Calculated properties

r²SCAN+rVV10 gives LiCdScS3 [R-3m] a unit cell volume (hexagonal axes) of 767.5 Å³ and a number of atoms in the cell of 36. SevenNet-0 (machine-learned potential) gives FeCo3Ni2 [P3m1] a cell volume V (6 atoms) of 62.26 Å³ and a volume per atom of 10.38 Å³.